First-principles data

- Rh2SrZn2 in No. 139: DFT (r2SCAN) rhodium 4d occupation number per atom 8.8, centroid of the occupied Rh 4d PDOS (EF = 0) -2.00 eV, zinc 3d occupation number per atom 10, centroid of the occupied Zn 3d PDOS (EF = 0) -6.94 eV
- α-quartz silica in No. 154, arsenic-on-silicon substitution neighboring an oxygen vacancy defect: DFT (r2SCAN) (remark: at or just beyond a band edge in HSE06) double acceptor level (-/2-) above Ev 6.75 eV